Simulation summary

Formula & Symmetry & System & Theory & Remark & Result \\
\hline
I41/amd Sn(100) on I4/mmm Sr4As2O(110) & - & - & r2SCAN+rVV10 & this method failed a lab check: work of separation & work of separation 0.931 J/m² \\
NbO(AsO4) & P4/n & temperature: 300 K & DFT-r2SCAN & - & lattice thermal conductivity (a) 11 W/(m K); lattice thermal conductivity (b) 11 W/(m K); lattice thermal conductivity (c) 5.8 W/(m K) \\
LiNbOsSi & F-43m & - & DFT (LDA) & without LO-TO splitting & top optical phonon 457 cm-1 \\
α-GeTe & R3m & C_Ge & r2SCAN+rVV10 with HSE06 band edges & - & unpaired electrons (charge 0) 0.00; unpaired electrons (charge -1) 1 \\
Mg4Rh2GaAl & P-6m2 & - & DFT-r2SCAN & - & elastic constant (C11) 161 GPa; elastic constant (C12) 87.3 GPa; elastic constant (C13) 59.5 GPa; elastic constant (C33) 99.6 GPa; elastic constant (C44) 38.9 GPa \\
AlNpO3 & R-3c & - & DFT-r2SCAN & - & volume 10.6 Å³/atom \\
Ba5OS4 & I4 & - & Boltzmann equation in r2SCAN & - & mean width of the phonons, as a share of their frequency, at 300 K by the Boltzmann equation in r2SCAN 32.14 % \\
SrCa2LaPt & P4/mmm & V_Sr^×, Sr-rich chemical potentials & DFT-r2SCAN & - & unrelaxed formation energy 1.03 eV \\